Within SCAN, KSi2P3 (No. 15) is found to have a unit-cell volume (Z = 16) of 2155 Å³. Within HSE06+D3, MgBrCl (No. 14) is found to have a unit-cell volume (12 atoms) of 283.8 Å³. Within r2SCAN meta-GGA, CuPaCl6 (No. 148) is found to have a unit-cell volume (hexagonal axes) of 622.3 Å³, a number of formula units Z of 3 and a volume per atom of 25.93 Å³. AlGa2NAs2 (Imm2) was studied in r2SCAN meta-GGA, where its unit-cell volume (12 atoms) equals 216.8 Å³. HfSb2O4S (No. 123) was studied in r²SCAN+rVV10, where its unit-cell volume equals 110.4 Å³, its number of formula units Z equals 1 and its volume per atom equals 13.80 Å³. Within DFT (PBEsol), RbLi4La (No. 191) is found to have a unit-cell volume (6 atoms) of 210.6 Å³. TaMoInC (No. 164) was studied in DFT-LDA, where its unit-cell volume equals 116.6 Å³ and its number of atoms in the cell equals 8. ScRhNiZn (No. 216) was studied in vdW-DF-cx, where its unit-cell volume (Z = 4) equals 224.1 Å³ and its volume per atom equals 14.00 Å³. La3SnO (No. 65) was studied in r²SCAN+rVV10, where its unit-cell volume equals 520.4 Å³, its number of formula units Z equals 4 and its volume per atom equals 26.02 Å³. Within r2SCAN meta-GGA, Ba2Mg3H10 (No. 12) is found to have a unit-cell volume (Z = 4) of 760.8 Å³ and a volume per atom of 12.68 Å³. Al4GeO8 (P21/c) was studied in r2SCAN meta-GGA, where its unit-cell volume (Z = 2) equals 224.9 Å³. La8Ge5S (I-4) was studied in r2SCAN meta-GGA, where its unit-cell volume equals 803.0 Å³, its number of formula units Z equals 2 and its volume per atom equals 28.68 Å³. Within DFT (PBEsol), GaAlO3 (No. 8) is found to have a unit-cell volume of 200.0 Å³ and a number of formula units Z of 4. NaZnBi (No. 129) was studied in r2SCAN meta-GGA, where its unit-cell volume (6 atoms) equals 154.9 Å³. Within r²SCAN+SOC, Ti2NbIn (No. 123) is found to have a unit-cell volume (4 atoms) of 73.14 Å³. Within MACE-MPA-0 (machine-learned potential), Ca4Co2NiPtN4 (No. 69) is found to have a unit-cell volume (Z = 4) of 740.9 Å³. Within r2SCAN meta-GGA, PuPt (No. 63) is found to have a unit-cell volume of 185.4 Å³ and a number of formula units Z of 4. Within PET-OMat-S (machine-learned potential), Pd4GeSi3 (No. 6) is found to have a unit-cell volume (8 atoms) of 123.8 Å³. Nd4Bi3 (I-43d) was studied in r2SCAN meta-GGA, where its unit-cell volume (Z = 4) equals 910.8 Å³. Hg4SSeTe2 (C2/m) was studied in r2SCAN meta-GGA, where its unit-cell volume equals 406.5 Å³, its number of formula units Z equals 2 and its volume per atom equals 25.41 Å³. SrTiNiAs2 (No. 119) was studied in r2SCAN meta-GGA, where its unit-cell volume equals 203.1 Å³ and its number of formula units Z equals 2. TaPd (No. 129) was studied in r²SCAN+rVV10, where its unit-cell volume (4 atoms) equals 64.92 Å³ and its volume per atom equals 16.23 Å³. Within DFT (PBE), TiV (Pm-3m) (remark: doubtful) is found to have a unit-cell volume (2 atoms) of 30.43 Å³ and a volume per atom of 15.21 Å³. Within DFT (PBE), Cu2NiSn (No. 216) is found to have a unit-cell volume of 223.8 Å³ and a number of formula units Z of 4. Ir2P (Fm-3m) was studied in r2SCAN meta-GGA, where its unit-cell volume equals 170.8 Å³, its number of formula units Z equals 4 and its volume per atom equals 14.23 Å³. MgZn3S4 (No. 121) was studied in r2SCAN meta-GGA, where its unit-cell volume equals 325.1 Å³ and its number of formula units Z equals 2. Within DFT-LDA, HfTiSb (No. 129) is found to have a unit-cell volume of 114.7 Å³, a number of formula units Z of 2 and a volume per atom of 19.12 Å³. Li4AgCl5 (No. 87) was studied in r2SCAN meta-GGA, where its unit-cell volume (Z = 2) equals 359.6 Å³ and its volume per atom equals 17.98 Å³. Within r2SCAN meta-GGA, LaAu4Al3 (No. 123) is found to have a unit-cell volume (8 atoms) of 160.4 Å³. Mg2CrMoO8 (No. 38) was studied in PET-OMat-S (machine-learned potential), where its unit-cell volume equals 316.2 Å³, its number of formula units Z equals 2 and its volume per atom equals 13.17 Å³. ScCo5 (P6/mmm) was studied in r2SCAN meta-GGA, where its unit-cell volume equals 77.64 Å³, its number of atoms in the cell equals 6 and its volume per atom equals 12.94 Å³. Within DFT (PBE), CaC2-type BaO2 is found to have a unit-cell volume (Z = 2) of 103.2 Å³.